First-principles data

| Compound | Space group | System | Method | Remark | Result | measured |
|---|---|---|---|---|---|---|
| Bi2 Ge1 Te3 Y6 | C2/m | - | r²SCAN+rVV10 | - | unscreened Drude plasma frequency ħω_p 3.49 eV; lowest of the three principal unscreened plasma energies 3.35 eV; lowest-energy plasmon 1.06 eV; transparency window width above the plasmon energy 0.00 eV; fraction of incident sunlight absorbed by an opaque specimen 63 %; luminous transmittance T_lum for a 10 nm thin film 41 % | - |
| orthorhombic GeS(100)/rhombohedral Sb₂Te₃(0001) stack | - | - | r²SCAN+rVV10 with HSE06 band edges | - | valence band offset E_v(film) − E_v(substrate) -0.323 eV; conduction band offset E_c(film) − E_c(substrate) 1.15 eV | - |
| Ag2 Cu1 Pt1 | Cmmm | - | HSE06 | - | V/N 15.6 Å³ per atom | - |
| Sb2 Sc1 | P4/nmm | - | r²SCAN+rVV10 | - | V/N 24.6 Å³ per atom | - |
| Mg3TiSe5 | P-4m2 | - | r²SCAN+rVV10 | - | V/N 24.5 Å³ per atom | - |
| Cu4 Ge4 Sm3 | Immm | - | r²SCAN | - | ρλ figure of merit along the worst transport axis 47.7 ×10⁻¹⁶ Ω m² | - |
| Br1 In1 O1 | Pmmn | - | r²SCAN+rVV10 and r²SCAN | - | electron–LO-phonon coupling constant α_e 1.35; binding energy of the electron polaron 52 meV; polaron effective mass m*_p (electron) 0.36 mₑ; average longitudinal optical (LO) phonon energy 38 meV | - |
| LiP | P21/c | - | r²SCAN | - | electronic dielectric constant 9.17; phonon contribution to the static permittivity 7.15; optical refractive index 3.03; Δn 0.275; below-bandgap Fresnel reflectance 0.254; electronic polarizability α_e 5.47 Å³ per formula unit | - |
| As4 Co3 Ir1 Ti4 | P4̄3m | - | LDA | doubtful: it includes the strain energy of another functional's geometry | heat of formation -0.86 eV/atom | - |
| monoclinic double perovskite Sr₂YNbO₆ | - | - | r²SCAN | - | static ε_r 30.7 | static permittivity 32 (ceramic, microwave frequency) |
| Cu1 Pd1 Pt2 | R3̄m | - | r²SCAN | - | ε′(633 nm) -17; imaginary part of the relative permittivity at 633 nm 20 | - |
| C1 La2 Mg1 Sb1 | P4/mmm | - | r²SCAN | - | ε′(633 nm) 7.8; imaginary part of the relative permittivity at 633 nm 7.6 | - |
| C2 La1 Ni1 | Amm2 | neutral vacant La site, La-rich regime | r²SCAN | - | unrelaxed defect formation energy 3.74 eV; change in net magnetisation 0.0 Bohr magnetons | - |
| K1 Li6 O6 Ta1 | R3̄m | p-type conduction | HSE06 with spin–orbit coupling | - | peak τ-scaled power factor σS²/τ at 300 K under the constraint abs(S) ≥ 100 μV K⁻¹ 6.1 ×10¹⁰ W/(m K² s) | - |
| O8 Sr6 Zr1 | Fm3̄m | F-for-O substitution, site multiplicity 24, Wyckoff letter e, coordinates 0.21 0 0 | r²SCAN with HSE06 band edges | further charges may be stable | photoluminescence linewidth at 300 K for recombination of a valence-band hole with the defect in charge state 0 0.63 eV | - |
| Bi1 C3 Lu1 N6 | R3 | - | PBEsol | - | absorption edge at α = 10 μm⁻¹ 2.803 eV; R(589 nm) 20.32 %; n(589 nm) 2.642; optical constant k at λ = 589 nm 0.000; n(193 nm) 1.746; optical constant k at λ = 193 nm 1.056 | - |
| Al1 Ga1 Sb2 | P4̄m2 | - | r²SCAN with spin–orbit coupling | The undoped crystal's own electrons and holes change the coefficient by 10 μV/K or more up to 10¹⁸ per cm³ at 600 K and up to 10¹⁹ at 900 K, and the second set's often at heavier doping and lower temperature too. Those values hang on the gap, and on giving electrons and holes the same relaxation time. r2SCAN usually makes a gap too narrow. HSE06 gives these bands a gap of 0.86 eV | Seebeck coefficient at zero doping and T = 300 K -414 μV K⁻¹; Seebeck coefficient at zero doping and T = 600 K -221 μV K⁻¹; Seebeck coefficient at zero doping and T = 900 K -159 μV K⁻¹ | - |
| Pd1 Si2 | Cmce | (100) slab, top layer half a layer of Si, then Pd | r²SCAN | - | surface energy σ 1.10 J/m² | - |
| Ag2 Al1 Zn1 | P4/mmm | - | r²SCAN | - | V_zz at the Al nucleus 0.18 ×10²¹ V/m²; Al quadrupolar asymmetry parameter η_Q 0.00; modulus of the aluminum nuclear quadrupole coupling e²Qq/h 0.646 MHz; highest Al NQR frequency 0.194 MHz | - |
| K1 Nb1 S6 | Cc | - | r²SCAN | - | E_hull 0.0 meV atom⁻¹; cohesive energy per atom 3.96 eV/atom; mass density 2.73 g/cm³ | - |
| F6 Mn2 Sr1 | P3̄1m | - | r²SCAN+U | - | Mn–F nearest-neighbor distance 2.12 Å; Sr–F nearest-neighbor distance 2.44 Å | - |
| S1 Si2 Te3 | Cm | - | r²SCAN with spin–orbit coupling | The undoped crystal's own electrons and holes change the coefficient by 10 μV/K or more up to 10¹⁹ per cm³ at 900 K, and the second set's often at heavier doping and lower temperature too. Those values hang on the gap, and on giving electrons and holes the same relaxation time. r2SCAN usually makes a gap too narrow. HSE06 gives these bands a gap of 1.38 eV | intrinsic electrical conductivity in the most conductive direction divided by the relaxation time at 600 K 0.0013 ×10¹⁸ per Ω m s; intrinsic electrical conductivity in the most conductive direction divided by the relaxation time at 900 K 0.044 ×10¹⁸ per Ω m s; undoped σ/τ along the second-best conducting axis at 600 K 0.00077 ×10¹⁸ per Ω m s; undoped σ/τ along the second-best conducting axis at 900 K 0.026 ×10¹⁸ per Ω m s; undoped electrical conductivity normalised by relaxation time τ (third principal axis, 600 K) 0.00074 ×10¹⁸ per Ω m s; undoped electrical conductivity normalised by relaxation time τ (third principal axis, 900 K) 0.026 ×10¹⁸ per Ω m s | - |
| Al3 Er1 | R3̄m | - | r²SCAN | - | ε_2^inter(3 eV) 22; ε_2^inter(5 eV) 7.5 | - |
| amorphous Te₄₂Sb₃₆Se₂₂ | - | - | r²SCAN+rVV10 | a learned potential made the glass; its conductivities tend to be high | Cahill minimum lattice thermal conductivity at 300 K 0.24 W/mK; κ_min (Cahill-Pohl, high-T limit) 0.24 W/mK; v_L 2.19 km/s; transverse acoustic velocity 1.16 km/s | - |
| KNb3O8 | Cmcm | (100) surface, ending in KNb3O8 over KNb3O8, from the bulk band edges | r²SCAN | - | E_vac − E_CBM 3.73 eV | - |
| Co3 Ni2 Pd2 | C2/m | - | MACE-MPA-0 (machine-learned potential) | - | bulk modulus K 188 GPa | - |
| Al5 Pt2 Sr1 | Immm | - | r²SCAN | - | reflectance at 450 nm 53 %; reflectance at 550 nm 50 %; reflectance at 633 nm 55 %; reflectance at 650 nm 57 % | - |
| O8 Rb2 Se2 Sr1 | R3̄m | - | r²SCAN | - | heat of formation -1.70 eV/atom | - |
| La2Ag3AuAl4 | P-4m2 | - | r²SCAN | - | occupation n_5d per La atom 2.2; occupied La 5d band center relative to the Fermi level -1.98 eV; occupation n_4f per La atom 0.1; occupied La 4f band center relative to the Fermi level -1.66 eV; occupation n_4d per Ag atom 9.7; occupied Ag 4d band center relative to the Fermi level -5.53 eV | - |
| fluorite-type PtAl₂ | Fm3̄m | uniaxial strain ∥ [111]: -1.2% | HSE06 | - | min. optical phonon freq. at Γ (imag. as negative) 235.8 cm⁻¹ | - |
| Cl2 I2 W1 | Cmmm | - | r²SCAN+U+rVV10 | - | magnitude of the spin contribution to the tungsten magnetic moment in the presence of SOC 1.24 Bohr magnetons; total m_s (with SOC) 1.96 μB per formula unit | - |
| Ag5 Al6 Y3 | Immm | - | r²SCAN | - | V/N 19.4 Å³ per atom | - |